DFT results

* Al4NP3(11-20) [R3m, no. 160], 9.2 Å film: DFT (LDA) surface electron affinity 4.62 eV
* kesterite silver zinc tin sulfide(001), outermost layer a half-occupied layer of AgZn, subsurface 2 S, from the bulk band edges: DFT-HSE06 surface electron affinity 3.64 eV
* lithium tungsten oxide-IV(100), 9.8 Å film: vdW-DF-C09 surface electron affinity 2.07 eV
* MgZn2WN4 [I-42m], (100) surface, 9.4 Å film: DFT-PBEsol surface electron affinity 5.39 eV
* Na2CdCl4(111) [Pbam, no. 55], outermost layer Cl, subsurface Cl and Na, from the bulk band edges: DFT-r2SCAN surface electron affinity 3.03 eV
* Ca2Zr7O16(11-23) [R-3, no. 148], outermost layer 5 O, subsurface 3 O, from the bulk band edges: DFT-r2SCAN surface electron affinity 2.42 eV
* Ga5P3As2(100) [Imm2, no. 44], 5.9 Å film: DFT-PBEsol surface electron affinity 5.00 eV
* KPrS2(10-14) [R-3m, no. 166], outermost layer S, subsurface KPr, from the bulk band edges: DFT-HSE06 (remark: 4f levels left out) surface electron affinity 2.34 eV
* scandium sesquisulfide, selenium atom occupying a sulfur lattice site (SeS) (3-fold site) in a sheet, 1 in 21: DFT-HSE06 electron affinity 4.77 eV
* Rb2HgO2 [I4/mmm], (110) surface, ending in Rb2HgO2 over Rb2HgO2, from the bulk band edges: DFT-HSE06 surface electron affinity 1.33 eV
* LaSeCl(100) [Pnma, no. 62], outermost layer Se, subsurface Cl, from the bulk band edges: DFT-HSE06 surface electron affinity 4.97 eV
* Ge4SeS3(001) [Pm, no. 6], outermost layer Se, subsurface Ge, from the bulk band edges: r²SCAN+rVV10 surface electron affinity 4.04 eV
* alpha-Ba2ZrF8(100), outermost layer Ba, subsurface 2 F, from the bulk band edges: DFT-HSE06 surface electron affinity 0.43 eV
* BaZnMnF6(10-11) [P312, no. 149], outermost layer F, subsurface F and Mn, from the bulk band edges: r²SCAN+U surface electron affinity 2.27 eV
* Al2(SO4)(OH)3Cl·6H2O(010) [C2/c, no. 15], outermost layer 2 H, subsurface 2 O, from the bulk band edges: r²SCAN+rVV10 surface electron affinity 1.34 eV
* CaRu2O6(0001) [P-31m, no. 162], outermost layer a half-occupied layer of Ca, subsurface 3 O, from the bulk band edges: DFT-HSE06 surface electron affinity 5.31 eV
* Ti2Pd2InBi(211) [I-42d, no. 122], outermost layer TiIn, subsurface Pd and TiIn, from the bulk band edges: DFT-r2SCAN surface electron affinity 3.88 eV
* beta-YF3-type gadolinium trifluoride(010), 3.5 Å film: DFT-r2SCAN surface electron affinity 3.33 eV
* Rb2ZrBr6 [Fm-3m], (111) surface, 12.3 Å film: r²SCAN+rVV10 surface electron affinity 3.45 eV
* Na3HoCl6 [P21/c], (001) surface, ending in NaCl over Cl, from the bulk band edges: r²SCAN+rVV10 (remark: 4f levels left out) surface electron affinity 1.60 eV
* SrRuTaO6(0001) [P312, no. 149], outermost layer a half-occupied layer of Sr, subsurface 3 O, from the bulk band edges: DFT-HSE06 surface electron affinity 2.29 eV
* barium dititanate(001) [C2, no. 5], outermost layer a half-occupied layer of Ba, subsurface O, from the bulk band edges: DFT-HSE06 surface electron affinity 1.60 eV
* Ba4SrSn5O15(001) [P4/mmm, no. 123], outermost layer SnO2, subsurface SrO, from the bulk band edges: DFT-r2SCAN surface electron affinity 4.02 eV
* HfNbO4(110) [I41md, no. 109], outermost layer 2 O, subsurface HfNb, from the bulk band edges: DFT-r2SCAN surface electron affinity 4.10 eV